First-principles data

Crystal  Space group  Method  Remark  Result
Mg6Ga2N  Fm-3m, no. 225  MS2  -  cell volume V (Z = 4) 627.4 Å³
SrTi2H6  P21/c  r²SCAN  -  volume of the unit cell (Z = 8) 727.2 Å³
Mn  Fm-3m, no. 225  PBE  doubtful  unit cell volume 43.25 Å³; number of atoms in the cell 4; volume per atom 10.81 Å³
Sr2ZrSnO6  P4/mmm, no. 123  PBEsol  -  cell volume V 137.8 Å³; number of formula units Z 1; volume per atom 13.78 Å³